Calculated properties

1. HfZr<sub>2</sub>As<sub>2</sub> (P4/mbm): DFT (r2SCAN) hull distance 42 meV atom⁻¹, atomisation energy per atom 5.80 eV/atom, density of states at the Fermi energy 0.37 per eV per atom, bare electronic specific heat coefficient γ 4.35 mJ/(mol K²), mass density 8.85 g/cm³, SOC-corrected formation energy -1.101 eV/atom